Computed values

| formula | symmetry | case | method | result |
|---|---|---|---|---|
| Cd0.25Mg0.75Se | P63mc, hexagonal | substitutionally disordered alloy | HSE06 | calculated band gap with spin-orbit coupling 2.93 eV; calculated gap bowing 0.65 eV |
| MnNiRh14 | P4/mmm | - | r2SCAN + SOC | orbital moments (spins along c, Ni) 0.063 μB; orbital moments (spins along a, Ni) 0.056 μB |